{"compound": "Ca2ZnAl2", "space_group": "C2/m, No. 12", "method": "r²SCAN", "elastic stiffness constant C44 [GPa]": 37.7, "elastic stiffness constant C55 [GPa]": 26.7, "elastic stiffness constant C66 [GPa]": 27.3, "elastic stiffness constant C15 [GPa]": -2.1, "elastic stiffness constant C25 [GPa]": 3.0, "elastic stiffness constant C35 [GPa]": 2.3}
{"compound": "Sc3Rh2PdSn3", "space_group": "P-62m, No. 189", "method": "r²SCAN", "elastic stiffness constant C11 [GPa]": 209, "elastic stiffness constant C12 [GPa]": 102, "elastic stiffness constant C13 [GPa]": 98.3, "elastic stiffness constant C33 [GPa]": 130, "elastic stiffness constant C44 [GPa]": 67.1}